Simulation summary

GW (G0W0 from r2SCAN) gives ZnMoF6 [R-3] a calculated bandgap of 3.59 eV.
DFT-HSE06 predicts that a substitutional osmium impurity at the magnesium site in amorphous aluminum-magnesium-oxygen (28.6 at.% Al, 14.3 at.% Mg and 57.1 at.% O) (remark: this method missed its lab check; a learned potential made the glass) has a standard deviation of the site distribution of vertical levels for the +3 to +2 transition, referenced to the valence band top of 0.32 eV, a standard deviation of the site distribution of vertical levels for the +2 to +1 transition, referenced to the valence band top of 0.36 eV, a standard deviation of the site distribution of vertical levels for the +1 to +2 transition, referenced to the valence band top of 0.54 eV, a standard deviation of the site distribution of vertical levels for the +1 to 0 transition, referenced to the valence band top of 0.46 eV, a standard deviation of the site distribution of vertical levels for the 0 to +1 transition, referenced to the valence band top of 0.43 eV and a standard deviation of the site distribution of vertical levels for the -1 to 0 transition, referenced to the valence band top of 0.36 eV.
r2SCAN with HSE06 band edges predicts that F on S's site in ZrOS [P213] (in the growth that favours it most) has a formation energy at the VBM for charge state +1 of -1.73 eV and a formation energy at the VBM for charge state 0 of 1.76 eV.
DFT-HSE06 gives C6H12BO4N2Br [P1] a calculated minimum direct band gap of 5.45 eV, a calculated Eg (with SOC) of 5.30 eV and a calculated direct gap Eg,dir with spin-orbit coupling included of 5.34 eV.